{"compound": "Tl₆Si₂O₇", "space_group": "R3̄, #148", "method": "LDA", "net magnetic moment μ [μ_B/atom]": 0.00}
{"compound": "Fe₂OCl₄", "space_group": "C2/m, #12", "method": "r²SCAN+rVV10", "net magnetic moment μ [μ_B/atom]": 0.00}